With DFT-HSE06, we obtain for RbCsN3I (space group #90) a unit cell volume (12 atoms) of 354.2 Å³. Calculations on Cu2In (space group C2/c) with DFT-PBEsol yield a volume of the conventional unit cell (12 atoms) of 174.5 Å³. With r2SCAN+rVV10, we obtain for BeS2O7 (space group #113) a volume of the unit cell (Z = 2) of 232.8 Å³ and a volume per atom of 11.64 Å³. Calculations on TaBiO4 (space group #115) with SevenNet-0 (machine-learned potential) yield a cell volume of 75.86 Å³ and a number of formula units Z of 1. Calculations on ZnGeP2 (space group #115) with r2SCAN+rVV10 yield a unit cell volume (Z = 1) of 78.72 Å³. With r2SCANh, we obtain for SnZn7Ca8O16 (space group #8) a cell volume V (64 atoms) of 789.8 Å³ and a volume per atom of 12.34 Å³. With EAM (force field), we obtain for Co2Fe13 (space group #12) a conventional cell volume (30 atoms) of 349.2 Å³ and a volume per atom of 11.64 Å³. Calculations on BaLi2Na2P2 (space group #166) with DFT-HSE06 yield a volume of the conventional unit cell (hexagonal axes) of 466.5 Å³, a number of formula units Z of 3 and a volume per atom of 22.21 Å³. With DFT-r2SCAN, we obtain for GaNbZrC (space group #187) a unit cell volume of 124.5 Å³, a number of atoms in the cell of 8 and a volume per atom of 15.56 Å³. Calculations on GaFeMn2 (space group #225) with DFT-PBEsol yield a unit cell volume (16 atoms) of 192.2 Å³. With rigid-ion Morse (force field), we obtain for B-type Sc2O3 a unit cell volume of 347.5 Å³ and a number of atoms in the cell of 30. With r2SCAN+SOC, we obtain for TiNb2SiC4 (space group #156) a conventional cell volume of 103.4 Å³ and a number of atoms in the cell of 8. Calculations on wurtzite HgTe (space group P63mc) with PET-OMat-S+D3(BJ) (machine-learned potential) yield a conventional cell volume of 140.7 Å³ and a number of atoms in the cell of 4. Calculations on GaB (space group #160) with HISS yield a volume of the unit cell (hexagonal axes, 12 atoms) of 144.3 Å³. Calculations on Mg4KAs3 (space group #166) with DFT-PBEsol yield a cell volume (hexagonal axes) of 596.5 Å³ and a number of formula units Z of 3. Calculations on SnScY (space group #129) with MACE-MPA-0 (machine-learned potential) yield a cell volume (6 atoms) of 161.0 Å³. Calculations on In3CdZn2Sr3Ba3 (space group #44) with r2SCAN+D3(BJ) yield a unit-cell volume (24 atoms) of 814.9 Å³. With PET-OMat-S (machine-learned potential), we obtain for InGaN2 (space group #122) a unit-cell volume of 220.3 Å³, a number of formula units Z of 4 and a volume per atom of 13.77 Å³. Calculations on AgKRbAs (space group #40) with r2SCAN+rVV10 yield a unit cell volume (16 atoms) of 489.6 Å³. Calculations on BAl4As4Sb (space group #119) with DFT-r2SCAN yield a unit cell volume of 443.7 Å³ and a number of atoms in the cell of 20. Calculations on In4Pt2Y3La2 (space group #55) with DFT-r2SCAN yield a cell volume V of 571.1 Å³ and a number of formula units Z of 2. Calculations on BiBa4SbO (space group #107) with r2SCAN+rVV10 yield a unit cell volume of 513.0 Å³ and a number of atoms in the cell of 14. Calculations on Zr2GeN (space group #194) with r2SCAN+SOC yield a cell volume V of 126.9 Å³, a number of atoms in the cell of 8 and a volume per atom of 15.86 Å³. With DFT-r2SCAN, we obtain for CoTeO (space group #129) (remark: doubtful) a conventional cell volume (Z = 2) of 109.0 Å³ and a volume per atom of 18.17 Å³. With DFT-r2SCAN, we obtain for B2 NiMn (space group #221) a volume of the unit cell (Z = 1) of 24.92 Å³. Calculations on V2Mg2SrO8 (space group #160) with DFT-r2SCAN yield a conventional cell volume (hexagonal axes) of 486.1 Å³ and a number of atoms in the cell of 39. With DFT-PBEsol, we obtain for Ni3Pt4Co (space group #139) a unit cell volume of 205.9 Å³ and a number of formula units Z of 2. With rVV10, we obtain for GaSCl (space group #11) a cell volume (6 atoms) of 145.2 Å³. Calculations on ZrPbO3 (space group #148) with DFT-HSE06 (remark: doubtful: it relaxed to a cell whose proportions differ from the given one's by over 8%) yield a unit cell volume (hexagonal axes) of 571.4 Å³ and a number of formula units Z of 6. With SG4, we obtain for HfZnO3 (space group #161) a unit cell volume (hexagonal axes, Z = 6) of 342.6 Å³. With DFT (LDA), we obtain for ZrPbTe3 (space group #160) a unit cell volume (hexagonal axes, Z = 3) of 456.3 Å³ and a volume per atom of 30.42 Å³. With DFT-r2SCAN, we obtain for TaAs (space group R3m) a cell volume V (hexagonal axes, Z = 6) of 211.1 Å³ and a volume per atom of 17.59 Å³.